Calculated properties

| crystal | symmetry | method | result |
|---|---|---|---|
| B4CsIr4 | P4_2/n | r2SCAN meta-GGA | cell volume V 244.8 Å³; number of atoms in the cell 18; volume per atom 13.60 Å³ |
| FeGeMg2Rh4 | P4/mmm | r2SCAN meta-GGA | cell volume V 110.7 Å³; number of atoms in the cell 8 |
| BBaNaO3 | C2/m | DFT (PBEsol) | unit cell volume 318.7 Å³; number of atoms in the cell 24 |
| GePb | F-43m | PET-MAD-S 1.6 (machine-learned potential) | volume of the unit cell 258.2 Å³; number of atoms in the cell 8 |